DFT results

PET-MAD corrected by r2SCAN, by thermodynamic integration run on cubic PtIn₂ intermetallic (Fm3̄m, cubic) finished: melting point = 1343 K, heat of fusion by a potential corrected by DFT = 78.0 kJ/mol, volume change on melting (DFT-corrected potential) = 4.6 % [expt.: melting point 1039 °C (CaF2 type (C1), incongruent, peritectic)]
PET-MAD corrected by r2SCAN, by thermodynamic integration run on monoclinic strontium actinium hafnium oxide (SrAc₂HfO₆) (P2₁/c, monoclinic) finished: melting point = 1844 K, heat of fusion by a potential corrected by DFT = 148 kJ/mol, volume change on melting (DFT-corrected potential) = 9.3 %
PET-MAD corrected by r2SCAN, by thermodynamic integration run on tetragonal Cu₃Be₂Zn intermetallic (P4/mmm, tetragonal) finished: melting point = 953 K, heat of fusion by a potential corrected by DFT = 73.2 kJ/mol, volume change on melting (DFT-corrected potential) = 4.5 %
PET-MAD corrected by r2SCAN, by thermodynamic integration run on C14 ZrAl₂ finished: melting point = 2076 K, heat of fusion by a potential corrected by DFT = 107.4 kJ/mol, volume change on melting (DFT-corrected potential) = 9.8 % [expt.: melting point 1645 °C (congruent)]
PET-MAD corrected by r2SCAN, by thermodynamic integration run on hexagonal PtIn intermetallic (P6₃/mmc, hexagonal) finished: melting point = 1231 K, heat of fusion by a potential corrected by DFT = 41.2 kJ/mol, volume change on melting (DFT-corrected potential) = -1.2 %
PET-OMat corrected by r2SCAN, by thermodynamic integration run on trigonal Ni₂In₃ intermetallic (P3̄m1, trigonal) finished: melting point = 1142 K, heat of fusion by a potential corrected by DFT = 102.5 kJ/mol, volume change on melting (DFT-corrected potential) = 8.0 %